r²SCAN+rVV10 gives Sc3Pd4Ge4 (Immm) a mass density of 7.59 g/cm3, a decomposition energy (negative if stable) of 10 meV/atom, an atomization energy per atom of 5.12 eV atom⁻¹ and a Fermi-level density of states of 0.53 per eV per atom.
r²SCAN+U predicts that Cu$_{12}$Si$_{12}$O$_{37}$ (P1) has a mass density of 3.00 g/cm3 and a decomposition energy (negative if stable) of 68 meV/atom.
r²SCAN+rVV10 predicts that amorphous Si$_{0.41}$Al$_{0.38}$Ca$_{0.21}$O$_{0.64}$N$_{0.64}$ (remark: a learned potential made the glass) has a ρ of 3.01 g/cm3.
DFT (PBEsol) gives SrFe$_2$Si$_2$ (I4/mmm) a mass density of 5.21 g/cm3, a decomposition energy (negative if stable) of 90 meV/atom and a Fermi-level density of states of 0.70 per eV per atom.
DFT (r2SCAN) predicts that FeSi (P4/mmm) has a mass density of 6.34 g/cm3, an atomization energy per atom of 4.90 eV atom⁻¹ and a Fermi-level density of states of 0.106 per eV per atom. Measurements on FeSi (cubic, P213) find a density of 6.21 g/cm³.
r²SCAN+U gives MgNiTi(PO4)3 (R3c) a mass density of 3.24 g/cm3.
DFT (r2SCAN) gives zinc-blende ZnS (F-43m) a mass density of 4.13 g/cm3, a decomposition energy (negative if stable) of -599 meV/atom and an atomization energy per atom of 3.19 eV atom⁻¹. In the lab, ZnS (F-43m) shows a density of 4.09 g/cm³ (β, 300 K) and a cohesive energy of 609 kJ/mol (zinc blende).
r²SCAN+rVV10 gives Mn$_4$Fe$_3$Sb$_3$ (R3m) a mass density of 7.20 g/cm3, a decomposition energy (negative if stable) of 52 meV/atom, an atomization energy per atom of 3.80 eV atom⁻¹ and a Fermi-level density of states of 0.51 per eV per atom.
DFT (r2SCAN) predicts that Ba$_2$Ni$_2$O$_5$ (I4$_1$/amd) has a mass density of 5.70 g/cm3, a decomposition energy (negative if stable) of 112 meV/atom and an atomization energy per atom of 4.96 eV atom⁻¹.
DFT (r2SCAN) predicts that Co$_4$Be$_{16}$Al$_3$ (P-43m) has a mass density of 3.66 g/cm3, a decomposition energy (negative if stable) of 137 meV/atom and an atomization energy per atom of 4.09 eV atom⁻¹.
DFT (r2SCAN) predicts that G-phase Hf$_6$Co$_{16}$Si$_7$ has a mass density of 10.20 g/cm3, a decomposition energy (negative if stable) of -65 meV/atom, an atomization energy per atom of 5.66 eV atom⁻¹ and a Fermi-level density of states of 0.39 per eV per atom.
DFT (r2SCAN) predicts that TiVO$_3$ (R-3) has a mass density of 4.74 g/cm3, a decomposition energy (negative if stable) of -29 meV/atom and an atomization energy per atom of 6.56 eV atom⁻¹.
DFT (r2SCAN) gives MoO$_2$F (Imma) a mass density of 4.27 g/cm3, a decomposition energy (negative if stable) of -33 meV/atom, an atomization energy per atom of 5.41 eV atom⁻¹ and a Fermi-level density of states of 0.28 per eV per atom.
DFT (r2SCAN) predicts that BaBiCuF$_7$ (P2$_1$/c) has a mass density of 5.61 g/cm3, a decomposition energy (negative if stable) of 46 meV/atom and an atomization energy per atom of 4.27 eV atom⁻¹.
r²SCAN+rVV10 predicts that ZnAlSbTe (R3m) has a mass density of 4.94 g/cm3, a decomposition energy (negative if stable) of 9 meV/atom and an atomization energy per atom of 3.04 eV atom⁻¹.
optB86b-vdW predicts that ordered Cs$_{0.5}$Li$_{0.5}$Al$_2$SbTe$_2$ (P1) has a mass density of 4.35 g/cm3 and a decomposition energy (negative if stable) of 22 meV/atom.